First-principles data

With r2SCAN meta-GGA, we obtain for rhombohedral RbDyO2 (rubidium dysprosium oxide) (R-3m, rhombohedral) a C11 of 200 GPa, a C12 of 55.6 GPa, a C13 of 36.7 GPa, a C33 of 158 GPa, a C44 of 34.3 GPa and a C14 of 6.6 GPa.
With r2SCAN meta-GGA, we obtain for TaCoRh (P63/mmc) a C11 of 432 GPa, a C12 of 213 GPa, a C13 of 121 GPa, a C33 of 482 GPa and a C44 of 70.0 GPa.
Calculations on triclinic Sn(IO3)4 (tin(IV) iodate) (P-1, triclinic) with r²SCAN+rVV10 yield a C44 of 29.9 GPa, a C55 of 28.9 GPa, a C66 of 34.5 GPa, a C14 of 10.0 GPa, a C15 of -2.6 GPa and a C16 of 4.9 GPa.
Calculations on CsHg2 (Imma) with r2SCAN meta-GGA yield a C44 of 6.3 GPa, a C55 of 6.1 GPa and a C66 of 4.4 GPa.
With r²SCAN+U, we obtain for monoclinic Ba2CeNbO6 (barium cerium niobate) (C2/m, monoclinic) a C46 of -3.8 GPa.
With r²SCAN+rVV10, we obtain for monoclinic Ba4Au2AsP (P2/m, monoclinic) a C11 of 41.9 GPa, a C12 of 17.1 GPa, a C13 of 22.9 GPa, a C22 of 54.6 GPa, a C23 of 24.1 GPa and a C33 of 46.9 GPa.
Calculations on BaSc2Te4 (Pnma) with r²SCAN+rVV10 yield a C11 of 84.4 GPa, a C12 of 26.0 GPa, a C13 of 31.3 GPa, a C22 of 80.4 GPa, a C23 of 35.3 GPa and a C33 of 83.3 GPa.
Calculations on orthorhombic Mg-Pd-Zn compound Mg2Pd3Zn3 (Pmmm, orthorhombic) with r2SCAN meta-GGA yield a C11 of 159 GPa, a C12 of 72.1 GPa, a C13 of 108 GPa, a C22 of 164 GPa, a C23 of 105 GPa and a C33 of 114 GPa.
Calculations on La6P5Se (C2/m) with r²SCAN+rVV10 yield a C44 of 62.7 GPa, a C55 of 62.5 GPa, a C66 of 48.3 GPa, a C15 of -20.0 GPa, a C25 of 20.2 GPa and a C35 of 0.1 GPa.
Calculations on orthorhombic Y-Zn-In compound Y3Zn9In2 (Immm, orthorhombic) with r2SCAN meta-GGA yield a C44 of 60.9 GPa, a C55 of 46.5 GPa and a C66 of 62.8 GPa.
With r2SCAN meta-GGA, we obtain for tetragonal Th-Co-Sn compound ThCo2Sn2 (P4/nmm, tetragonal) a C11 of 161 GPa, a C12 of 68.8 GPa, a C13 of 81.9 GPa, a C33 of 145 GPa, a C44 of 34.1 GPa and a C66 of 50.9 GPa.
With r2SCAN meta-GGA, we obtain for orthorhombic ZrRhP (zirconium rhodium phosphide) (Pnma, orthorhombic) a C44 of 118 GPa, a C55 of 117 GPa and a C66 of 127 GPa.
Calculations on trigonal SrPdAsO6 (P312, trigonal) with r2SCAN meta-GGA yield a C11 of 228 GPa, a C12 of 118 GPa, a C13 of 64.2 GPa, a C33 of 130 GPa, a C44 of 43.7 GPa and a C15 of -20.0 GPa.
With r²SCAN+rVV10, we obtain for rhombohedral W3Te4 (tungsten telluride) (R-3, rhombohedral) a C11 of 73.2 GPa, a C12 of 24.9 GPa, a C13 of 33.9 GPa, a C33 of 63.1 GPa, a C44 of 33.9 GPa and a C14 of 21.7 GPa.
With r2SCAN meta-GGA, we obtain for orthorhombic Ta-Nb-Al compound Ta14NbAl (Cmmm, orthorhombic) a C11 of 262 GPa, a C12 of 160 GPa, a C13 of 168 GPa, a C22 of 285 GPa, a C23 of 134 GPa and a C33 of 282 GPa.
With r²SCAN+rVV10, we obtain for Sr8AuN4 (R-3m) a C11 of 77.2 GPa, a C12 of 24.9 GPa, a C13 of 13.4 GPa, a C33 of 59.5 GPa, a C44 of 8.9 GPa and a C14 of -3.2 GPa.
With r²SCAN+U, we obtain for monoclinic Nb2MoO6 (niobium molybdenum oxide) (P2/c, monoclinic) a C44 of 86.7 GPa, a C55 of 109 GPa, a C66 of 107 GPa, a C15 of 1.3 GPa, a C25 of -18.8 GPa and a C35 of 17.0 GPa.
Calculations on hexagonal AgAuAl2O4 (silver gold aluminum oxide) (P-6m2, hexagonal) with r2SCAN meta-GGA yield a C11 of 322 GPa, a C12 of 97.3 GPa, a C13 of 84.5 GPa, a C33 of 509 GPa and a C44 of 23.3 GPa.
With r²SCAN+U, we obtain for Mn(PO4)F (P-1) a C45 of 21.2 GPa, a C46 of -10.8 GPa and a C56 of -10.7 GPa.
Calculations on triclinic SrAlSi5O2N7 (P1, triclinic) with r2SCAN meta-GGA yield a C45 of 4.1 GPa, a C46 of -10.5 GPa and a C56 of -30.7 GPa.
Calculations on tetragonal Mg-Ti-Co compound MgTi2Co3 (P4/mmm, tetragonal) with r2SCAN meta-GGA yield a C11 of 240 GPa, a C12 of 76.1 GPa, a C13 of 53.7 GPa, a C33 of 176 GPa, a C44 of 83.7 GPa and a C66 of 88.5 GPa.
Calculations on orthorhombic Sc2CuSe (scandium copper selenide) (Cmcm, orthorhombic) with r2SCAN meta-GGA yield a C44 of 52.4 GPa, a C55 of 79.8 GPa and a C66 of 37.3 GPa.
With r²SCAN+rVV10, we obtain for triclinic C28H28Cl2Sn2 (P-1, triclinic) a C24 of 3.3 GPa, a C25 of -0.9 GPa, a C26 of 1.5 GPa, a C34 of -2.2 GPa, a C35 of 1.1 GPa and a C36 of -1.0 GPa.
With r2SCAN meta-GGA, we obtain for orthorhombic Ni-Cu compound Ni3Cu (Pmm2, orthorhombic) a C44 of 60.8 GPa, a C55 of 74.9 GPa and a C66 of 62.7 GPa.
Calculations on thiourea (CH4N2S) (Pnma) with r²SCAN+rVV10 yield a C11 of 17.9 GPa, a C12 of 3.7 GPa, a C13 of 10.9 GPa, a C22 of 30.3 GPa, a C23 of 3.6 GPa and a C33 of 29.6 GPa.
Calculations on monoclinic ZnTiNb2O8 (zinc titanium niobium oxide) (P2, monoclinic) with r2SCAN meta-GGA yield a C11 of 294 GPa, a C12 of 133 GPa, a C13 of 152 GPa, a C22 of 227 GPa, a C23 of 106 GPa and a C33 of 310 GPa.
With r²SCAN+rVV10, we obtain for monoclinic SrGe2F6 (C2/m, monoclinic) a C11 of 58.0 GPa, a C12 of 24.5 GPa, a C13 of 24.2 GPa, a C22 of 95.7 GPa, a C23 of 28.9 GPa and a C33 of 44.7 GPa.
With r2SCAN meta-GGA, we obtain for triclinic Ag3AuF12 (silver gold fluoride) (P-1, triclinic) a C11 of 35.0 GPa, a C12 of 29.2 GPa, a C13 of 2.6 GPa, a C22 of 51.5 GPa, a C23 of 8.5 GPa and a C33 of 68.6 GPa.
With r2SCAN meta-GGA, we obtain for tetragonal La2RuCuC (lanthanum ruthenium copper carbide) (P4/mmm, tetragonal) a C11 of 170 GPa, a C12 of 39.9 GPa, a C13 of 34.6 GPa, a C33 of 342 GPa, a C44 of 13.5 GPa and a C66 of 26.1 GPa.
With r2SCAN meta-GGA, we obtain for tetragonal Ti-Pd-Al compound TiPd5Al (P4/mmm, tetragonal) a C11 of 245 GPa, a C12 of 129 GPa, a C13 of 137 GPa, a C33 of 229 GPa, a C44 of 87.4 GPa and a C66 of 94.2 GPa.
With r2SCAN meta-GGA, we obtain for orthorhombic Sc-Mg-Ir compound ScMg2Ir (Cmcm, orthorhombic) a C11 of 124 GPa, a C12 of 101 GPa, a C13 of 58.1 GPa, a C22 of 108 GPa, a C23 of 55.7 GPa and a C33 of 121 GPa.
With r2SCAN meta-GGA, we obtain for Sc3AsO7 (C2221) a C11 of 253 GPa, a C12 of 93.2 GPa, a C13 of 147 GPa, a C22 of 383 GPa, a C23 of 121 GPa and a C33 of 375 GPa.